{"formula": "bixbyite diindium trioxide", "case": "C_O", "xc": "DFT-r2SCAN", "remark": "the host may rearrange around C_O(+4)", "transition level ε(4+/2+) measured from the VBM [eV]": 1.45}